First-principles data

A dilute O-for-C substitution in Mn23C6 [Fm-3m, no. 225] was studied in DFT-r2SCAN, where its solution energy E_sol at solute saturation equals 2.60 eV, its volume difference relative to the pure host equals 10.4 Å³ per solute atom and its μ_solute equals 0.2 μB.

Within DFT-r2SCAN, a dilute Fe solute in orthorhombic NiGe [Pnma] (remark: it replaces Ni) is found to have a solution energy E_sol at solute saturation of 0.33 eV, a volume difference relative to the pure host of 0.6 Å³ per solute atom and a μ_solute of 1.8 μB.